Task: estimate the the study of a defect in HSE06 (in r2SCAN's lattice) result for Cr on Zr's site in MgZrO3 in R3c.
Answer: E$_{C}$ − E$_{D}$ (HSE06) 4.95 eV, HSE06 defect acceptor level above the VBM 2.21 eV and ionisation energy of the defect's deepest level with respect to the nearer band edge (HSE06) 2.21 eV